{"formula": "Cs8Li5Cu3Te8", "sg": "P-6m2, hexagonal", "xc": "HSE06+D3", "unit cell volume (24 atoms) [Å³]": 800.6, "volume per atom [Å³]": 33.36}
{"formula": "DyCu2Sn2", "sg": "I4/mmm, tetragonal", "xc": "DFT (PBEsol)", "cell volume V [Å³]": 201.9, "number of formula units Z": 2, "volume per atom [Å³]": 20.19}
{"formula": "WVGe2Si2", "sg": "P4mm, tetragonal", "xc": "DFT (PBEsol)", "volume of the unit cell [Å³]": 82.58, "number of atoms in the cell": 6, "volume per atom [Å³]": 13.76}
{"formula": "HfTi2Cr3Ge3", "sg": "P21/c, monoclinic", "xc": "r2SCAN meta-GGA", "volume of the unit cell [Å³]": 565.6, "number of atoms in the cell": 36, "volume per atom [Å³]": 15.71}
{"formula": "hcp Fe", "sg": "P63/mmc, hexagonal", "xc": "r2SCAN meta-GGA", "cell volume (2 atoms) [Å³]": 19.73}
{"formula": "YGeO3", "sg": "P21/c", "xc": "r2SCAN meta-GGA", "unit cell volume (Z = 4) [Å³]": 313.4}
{"formula": "Hf2Ni3Be14", "sg": "R3m, rhombohedral", "xc": "r2SCAN meta-GGA", "unit cell volume (hexagonal axes, 57 atoms) [Å³]": 547.2}
{"formula": "TlNb6S8", "sg": "P-6, hexagonal", "xc": "r2SCAN meta-GGA", "unit cell volume [Å³]": 276.6, "number of formula units Z": 1, "volume per atom [Å³]": 18.44}